Calculated properties

zircon-type scandium phosphate by r2SCAN -> average self-force constant of Sc 236 N/m, average self-force constant of P 1010 N/m, average self-force constant of O 355 N/m
Y3Pd2Al7 (R-3m) by r2SCAN -> Y 4d PDOS per atom integrated over occupied states 2.1, occupied Y 4d band centre relative to E_F -1.90 eV, Pd 4d PDOS per atom integrated over occupied states 9.3, occupied Pd 4d band centre relative to E_F -3.73 eV, Al 3p PDOS per atom integrated over occupied states 2.3, occupied Al 3p band centre relative to E_F -3.13 eV
cubic GaP(110) on a tetragonal CuBSe2(101) substrate by r2SCAN+rVV10 with HSE06 band edges -> band offset VBM(GaP) − VBM(CuBSe2) -0.472 eV, band offset CBM(GaP) − CBM(CuBSe2) -0.604 eV
Ba2ZnHfSe5 (Cmc21) by r2SCAN+rVV10 -> mean net atomic charge of Ba from Bader analysis 1.44 e, mean net atomic charge of Zn from Bader analysis 0.78 e, mean net atomic charge of Hf from Bader analysis 2.12 e, mean net atomic charge of Se from Bader analysis -1.16 e